crystal	symmetry	method	permittivity at 633 nm (ε1)	permittivity at 633 nm (ε2)
Hf3TiIn2C2 (hafnium titanium indium carbide)	P3m1	DFT-r2SCAN	4.4	17
YHf3Zr2N6 (yttrium hafnium zirconium nitride)	C2/m	DFT-r2SCAN	-14	5.0
intermetallic Sr2PdIn8	P4/mmm	DFT-r2SCAN	-21	20
intermetallic Sc4HfAl3	P4/mmm	DFT-r2SCAN	-3.2	24